Calculations on MgRbPO$_{4}$ (Pnma, orthorhombic) with r²SCAN yield a unit cell volume (28 atoms) of 461.2 Å³.
With HSE, we obtain for BaGa2Ge2 (I4/mmm) a unit cell volume of 236.5 Å³ and a number of atoms in the cell of 10.
With r²SCAN, we obtain for Ru4Ga3Sn (P4/mmm) a unit cell volume (8 atoms) of 113.8 Å³ and a volume per atom of 14.23 Å³.
Calculations on Hf2TeSe5 (Pm) with HSE06+D3(BJ) yield a unit cell volume of 185.8 Å³ and a number of formula units Z of 1.
With GGA-PBEsol, we obtain for Ca$_{3}$N$_{2}$ (P6$_{3}$/mmc, hexagonal) a unit cell volume of 186.6 Å³ and a number of atoms in the cell of 10.
With HISS, we obtain for Mo$_{2}$N (R$\bar{3}$m, rhombohedral) a unit cell volume (hexagonal axes) of 104.3 Å³ and a number of formula units Z of 3.
Calculations on NiFeSi$_{4}$ (R$\bar{3}$m, rhombohedral) with GGA-PBE yield a unit cell volume (hexagonal axes, Z = 3) of 237.0 Å³.
Calculations on IrMoNbTi (F$\bar{4}$3m, cubic) with AM05 yield a unit cell volume (16 atoms) of 246.3 Å³.
With PET-OMat-S (machine-learned potential), we obtain for fcc Yb (Fm$\bar{3}$m, cubic) a unit cell volume of 118.6 Å³ and a number of atoms in the cell of 4.
With PET-OMat-S (machine-learned potential), we obtain for ZnBaSe$_{2}$ (P4$_{2}$/m, tetragonal) a unit cell volume (Z = 2) of 292.8 Å³ and a volume per atom of 36.60 Å³.
With HSE, we obtain for CdMgCa$_{4}$P$_{4}$ (Cm, monoclinic) a unit cell volume of 474.6 Å³ and a number of atoms in the cell of 20.
Calculations on BaPd2P2 (P4/mmm) with LDA yield a unit cell volume (5 atoms) of 97.33 Å³ and a volume per atom of 19.47 Å³.
With PET-MAD-S 1.6 (machine-learned potential), we obtain for Ru2BiPb3 (C2/m) (remark: doubtful) a unit cell volume of 633.9 Å³ and a number of atoms in the cell of 24.
Calculations on half-Heusler CoTiAs with r²SCAN yield a unit cell volume of 172.6 Å³ and a number of formula units Z of 4.
With r²SCAN, we obtain for BiSn$_{3}$Pt$_{4}$Ba$_{2}$ (P$\bar{4}$m2, tetragonal) a unit cell volume of 248.6 Å³, a number of formula units Z of 1 and a volume per atom of 24.86 Å³.
With r²SCAN, we obtain for Pd$_{2}$Ta (Immm, orthorhombic) a unit cell volume (6 atoms) of 93.21 Å³ and a volume per atom of 15.53 Å³.